First-principles data

| formula | space group | case | measured | theory | remark | result |
|---|---|---|---|---|---|---|
| antiperovskite Mn3RhN | Pm-3m | - | - | r²SCAN + SOC | - | orbital moment μL of Rh for spins parallel to the a axis 0.012 μ_B |
| In2Te5(I) | Cc | Te vacancy, site 4a at 0.49 0.27 0.74, in the growth that favours it most | - | r²SCAN+rVV10 with HSE06 band edges | further charges may be stable | formation energy with the Fermi level at midgap 0.90 eV |
| CaZn₃S₂Se₂ | No. 38 | - | - | DFT (PBEsol) | - | volume per atom 22.2 Å³/atom |
| PrGa | No. 63 | - | - | r2SCAN meta-GGA | - | elastic modulus c44 16.8 GPa; elastic modulus c55 48.8 GPa; elastic modulus c66 24.7 GPa |
| BaAgP | P63/mmc | - | - | r²SCAN+rVV10 | without LO-TO splitting | highest optical phonon frequency at Γ 226 1/cm |
| 413 MAX phase AlTi₄N₃ | - | - | - | r²SCAN+DMFT at 600 K | - | magnetic-ion character at the poorer band edge in DMFT, set to 0 if gapless or if a wide band determines the gap 0.00 % |
| MnCo2Ge | Fm-3m | at 7.5 GPa | MnCo2Ge (L21, Fm-3m) at ambient pressure: ordered moment 3.6 μB (for Mn) | MS2 | - | D(E) averaged from about 0.2 eV below to about 0.2 eV above EF 0.328 states/eV per atom; mean carrier speed at the Fermi energy 4.857 10⁵ m/s; DOS spin polarization near EF 99.91 %; maximum site-projected spin moment 3.056 μ_B |
| Cs₃LaTm₂Se₆ | No. 12 | - | - | r²SCAN+rVV10 | 4f levels left out | energy above the convex hull 9 meV per atom; theoretical density 5.75 g/cm³ |
| NOF | No. 19 | external pressure of 4.5 GPa | - | PET-OMat-S+D3(BJ) (machine-learned potential) | doubtful: it relaxed to a cell whose proportions differ from the given one's by over 8% | lowest zone-center optical phonon frequency (negative if imaginary) 64.05 1/cm |
| ScRhPt₂ | No. 123 | - | - | r2SCAN meta-GGA | - | volume per atom 15.4 Å³/atom |
| Cu8In7AlSe8S8 | C2 | - | - | HSEsol | - | volume per atom 22.0 Å³/atom |
| ZrRhPdAu | Pmmm | - | - | r2SCAN meta-GGA | - | ε′(633 nm) 30; dielectric loss factor ε″ at 633 nm wavelength 41 |
| YAu₂Ge₂ | No. 139 | - | - | r2SCAN meta-GGA | - | germanium 4p occupation number per atom 3.1; EF-referenced center of mass of the occupied Ge 4p partial DOS -4.21 eV |
| Sc6RhSb2 | P-62m | - | - | r2SCAN meta-GGA | metallic, and in good metals electrons carry most of the heat | ratio of bulk to shear moduli (K/G) 1.82; longitudinal sound velocity 5.25 km/s; transverse sound velocity 2.96 km/s; average acoustic velocity 3.29 km/s; T_Debye 348 K; minimal lattice thermal conductivity (k_min) 0.78 W m⁻¹ K⁻¹ |
| Tl₄CdI₆ | No. 128 | at the r2SCAN+rVV10 geometry | band gap 2.8 eV | HSE06 with spin-orbit coupling | - | theoretical direct band gap 2.23 eV |
| Mg₂ZrCr | No. 129 | - | - | r2SCAN meta-GGA | - | largest atomic magnetic moment 2.76 μ_B; magnetization 0.00 T; abs(P(EF)) 0.00 % |